NbTiMo2 (space group Fm-3m, no. 225)
functional: PBEsol
unit cell volume: 252.5 Å³
number of atoms in the cell: 16
volume per atom: 15.78 Å³

Sr2FeTaO6 (space group P4/mmm, no. 123)
functional: r2SCAN
unit cell volume (Z = 1): 127.1 Å³
volume per atom: 12.71 Å³

PbGaAlSe4 (space group P4/nbm)
functional: r2SCAN
unit cell volume (Z = 2): 373.0 Å³

GaAlPSb (space group P3m1, no. 156)
functional: PBE
unit cell volume: 202.3 Å³
number of formula units Z: 2

BaHgO2 (space group R-3m)
functional: AM05
unit cell volume (hexagonal axes, Z = 3): 291.1 Å³

CuMg3O4 (space group Pm-3m, no. 221)
functional: r2SCAN
unit cell volume (8 atoms): 73.84 Å³

Rh5Al3 (space group Cmmm, no. 65)
functional: vdW-DF-cx
unit cell volume: 218.3 Å³
number of atoms in the cell: 16

Ti2V2Cu (space group Fmmm, no. 69)
functional: r2SCAN
unit cell volume (20 atoms): 286.9 Å³

Ti2RuCu (space group Fm-3m)
functional: r2SCAN
unit cell volume (Z = 4): 229.8 Å³

CuCo2Se3 (space group P-3m1)
functional: r2SCAN+rVV10
unit cell volume (Z = 8): 836.6 Å³
volume per atom: 17.43 Å³

Mg4SSe2Te (space group R3m, no. 160)
functional: PBEsol
unit cell volume (hexagonal axes): 644.4 Å³
number of atoms in the cell: 24

In3GaSb4 (space group Amm2)
functional: r2SCAN+D3(BJ)-ATM
unit cell volume: 530.9 Å³
number of formula units Z: 2

CsZnCuSe2 (space group Cmme, no. 67)
functional: HSE06
unit cell volume (20 atoms): 569.3 Å³

TaIrNi (space group P63/mmc, no. 194)
functional: HSE06
unit cell volume (6 atoms): 83.08 Å³
volume per atom: 13.85 Å³

InZr5N4 (space group C2/m)
functional: PBEsol
unit cell volume (Z = 2): 289.2 Å³

MgNbNi2 (space group P4/mmm)
functional: PBEsol
unit cell volume (4 atoms): 54.84 Å³

PbCuSF (space group P4/nmm, no. 129)
functional: r2SCAN
unit cell volume: 136.7 Å³
number of atoms in the cell: 8

Ti3Zn2Si (space group P4/mmm, no. 123)
functional: r2SCAN
unit cell volume (Z = 1): 89.00 Å³

MnAl (space group Pm-3m, no. 221)
functional: CHGNet 0.3.0 (machine-learned potential)
unit cell volume (2 atoms): 25.81 Å³

TaAs2 (space group C2/m, no. 12)
functional: PET-OMat-S (machine-learned potential)
unit cell volume (Z = 4): 220.5 Å³

WO2 (space group Fm-3m)
functional: LDA
unit cell volume (12 atoms): 115.1 Å³
volume per atom: 9.593 Å³

CoNiAl2 (space group P4/mmm)
functional: SevenNet-l3i5 (machine-learned potential)
unit cell volume: 47.64 Å³
number of formula units Z: 1
volume per atom: 11.91 Å³

BeCdGe2As4 (space group I-4)
functional: HSE06
unit cell volume: 358.7 Å³
number of atoms in the cell: 16

CsCl-type CsI (space group Pm-3m, no. 221)
functional: r2SCAN
unit cell volume: 98.21 Å³
number of formula units Z: 1